With r2SCAN, we obtain for Ga at the Al position paired with Zr at the Al position in AlN a (0/+) thermodynamic transition level above the valence band edge of 4.09 eV and a (−/0) thermodynamic transition level above the valence band edge of 4.63 eV. Calculations on R3m Ga3PO7(11-20) on Fd-3m Si(111) with r²SCAN+rVV10 with HSE06 band edges yield a hole barrier from Ga3PO7 into Si of -3.22 eV and an electron barrier from Si into Ga3PO7 of 1.13 eV.